Simulation summary

Ba5PtSe4 in I4/mmm by r2SCAN+rVV10 => isochoric heat capacity (50 K) 144 J/(mol K), isochoric heat capacity (100 K) 213 J/(mol K), isochoric heat capacity (200 K) 239 J/(mol K), isochoric heat capacity (298 K) 245 J/(mol K), isochoric heat capacity (600 K) 248 J/(mol K), isochoric heat capacity (1000 K) 249 J/(mol K)
Ni3Co2 in Cmmm, in the unit cell of Rh3Co2 by PBEsol+DMFT => electronic heat capacity coefficient γ 158.30 mJ/(mol K²)
V3In in Pm-3n by PBEsol+DMFT => electronic heat capacity coefficient γ 35.816 mJ/(mol K²)
WC-type niobium(III) nitride (NbN), under 7.5 GPa by PBEsol+DMFT => electronic heat capacity coefficient γ 0.278 mJ/(mol K²); vs expt.: NbN (phase not stated) at ambient pressure: Sommerfeld coefficient = 2.6 mJ/(mol K²) (low-temperature specific heat)